compound & space group & case & theory & remark & result \\
\hline
Sr₂SnC₃ & No. 69 & - & r2SCAN+rVV10 & - & density 4.01 g/cm³; energy above competing phases -9 meV/atom; cohesive energy 5.47 eV/atom; states at Fermi level 0.16 per eV per atom \\
Hg₂AsCl & No. 51 & - & r2SCAN+rVV10 & - & calculated band gap 0.54 eV \\
CaGa₂P₂ & No. 194 & - & r2SCAN meta-GGA & - & energy of formation -0.81 eV/atom \\
Bi4GeTe7 & P-3m1 & - & HSE06 with spin–orbit coupling & - & undoped Seebeck coefficient with scattering by density of states (300 K) -31 μV/K; undoped Seebeck coefficient with scattering by density of states (600 K) -38 μV/K; undoped Seebeck coefficient with scattering by density of states (900 K) -40 μV/K \\
Cs₃Pr₂PmS₆ & No. 12 & Zr_Pm & r2SCAN+rVV10 with HSE06 band edges & further charges may be stable & emission width at 300 K (hole capture at charge 0) 0.32 eV \\
Li2SnGeSe3S & Cm & -0.8% biaxial strain in the (100) plane & r2SCAN meta-GGA & - & longest distance from Ge to its first shell of neighbours 2.376 Å; strain normal to the (100) plane 0.793 % \\
MnCuAuZn & F-43m & - & r2SCAN with spin–orbit coupling & - & orbital moments (spins along a, Mn) -0.013 μB; orbital moments (spins along a, Cu) 0.003 μB; orbital moments (spins along a, Au) 0.031 μB \\
zircon-type ScAsO₄ & No. 141 & (101) face, Sc-terminated, with 2 O beneath & r2SCAN meta-GGA & - & outer atoms move out from slab middle (Sc) -0.39 Å \\
Ge₂ON₂ & No. 36 & C_O & r2SCAN with HSE06 band edges & further charges may be stable & transition level above valence band (0/-1) 3.60 eV \\
YPSe₃S & No. 2 & (011) face, terminated by Se (out of YSe), with Se, P, Y (out of YSe) and S beneath, from the bulk band edges & HSE06 hybrid DFT & - & surface ionization energy 6.51 eV \\
HfTi₇O₁₆ & No. 1 & uniaxial strain ε = -2% along [001] & TASK & - & calculated smallest direct gap 3.252 eV \\
La₆MgGe₂Se₁₄ & No. 143 & - & r2SCAN+rVV10 and r2SCAN & - & elastic constant (C11) 93.8 GPa; elastic constant (C12) 34.7 GPa; elastic constant (C13) 42.4 GPa; elastic constant (C33) 89.6 GPa; elastic constant (C44) 34.0 GPa; elastic constant (C14) -1.4 GPa \\
ScMgCu₁₀ & No. 47 & - & r2SCAN meta-GGA & - & unscreened plasma energy of free electrons 5.74 eV; least unscreened plasma energy over polarisations 4.75 eV; lowest plasmon 9.06 eV; plasmonic quality −ε1/ε2 at 633 nm 0.79; sunlight absorbed by an opaque piece 26 %; daylight through a 10 nm film 31 % \\
LaPt₄CuGa₂ & No. 166 & - & r2SCAN meta-GGA & - & nearest neighbours (Pt–Cu) 2.53 Å; nearest neighbours (Pt–Ga) 2.54 Å; nearest neighbours (La–Pt) 3.12 Å \\
TiNb₄ & No. 12 & - & vdW-DF-cx & - & density of states within about 0.2 eV of the Fermi level 1.461 states/eV per atom \\
MoVS₂Se₂ & No. 156 & under 1 GPa pressure & rVV10 & - & volume 19.2 Å³/atom \\
Ba₂GeSe₂S₂ & No. 40 & - & PBEsol, with the gap widened to HSE06's & - & electronic permittivity with the gap widened to HSE06's 5.0; static permittivity with the gap widened to HSE06's 11.6 \\
SbSCl9 & R-3m & - & r2SCAN+rVV10 & - & mean Bader basin volume (Sb) 12.1 Å³; mean Bader basin volume (S) 13.5 Å³; mean Bader basin volume (Cl) 29.2 Å³ \\
Ba(N₃)Cl & No. 11 & (010) face, Ba(N3)Cl-terminated, with Ba(N3)Cl beneath & r2SCAN meta-GGA & - & surface energy 0.37 J/m2 \\
YSi₂(101̄0) [P6/mmm] on an InGaP₂(001) [P4̄m2] [zincblende (100)] substrate & - & - & r2SCAN+rVV10 & this method failed a lab check: work of separation & work of separation 1.68 J/m² \\
IBrCl₂ & No. 2 & - & MACE-MPA-0+D3(BJ) (machine-learned potential) & doubtful: it relaxed to a cell whose proportions differ from the given one's by over 8% & energy of formation -0.53 eV/atom \\
AgTl₂TaO₄ & No. 8 & same cell size and shape as KTl₂TaO₄ & SevenNet-l3i5 (machine-learned potential) & - & lowest optical phonon at the zone centre (negative if imaginary) -31.10 cm⁻¹ \\
interface between Sr(111) and Nb₂O₅(111) (B-type pentoxide structure) & - & - & r2SCAN+rVV10 & this method failed its lab check & work of separation 2.07 J/m²; work of adhesion (at most twice the metal's surface energy) 0.86 J/m²; contact angle 0 degrees \\
Pt₃Si(110) [C2/m] on a CuBS₂(101) [I4̄2d] substrate & - & - & r2SCAN+rVV10 & - & shortest distance across 2.30 Å; interface dipole 0.769 eV \\